Calculated properties

With r2SCAN, we obtain for Ni3Au2Ga2 in R-3m, no. 166 a mean atomic volume of 13.9 Å³ per atom.
Calculations on L21 NbCo2Al with MACE-MPA-0 (machine-learned potential) yield a mean atomic volume of 13.0 Å³ per atom.
With r2SCAN, we obtain for Ba4Mg3 in R-3m a mean atomic volume of 47.6 Å³ per atom.
Calculations on In2AlP2As in I-4m2, no. 119 (at 3 gigapascals) with PBEsol yield a mean atomic volume of 23.5 Å³ per atom.
With r²SCAN+rVV10, we obtain for C6H10O5 in P21, no. 4 a mean atomic volume of 8.0 Å³ per atom.
Calculations on LaAlV2O8 in P-3m1 with r2SCAN yield a mean atomic volume of 13.6 Å³ per atom.
Calculations on HgCdSeS in R3m, no. 160 with r²SCAN+rVV10 yield a mean atomic volume of 27.0 Å³ per atom.
With r²SCAN+D3(BJ), we obtain for Pt3TeS4Se in R3, no. 146 a mean atomic volume of 20.0 Å³ per atom.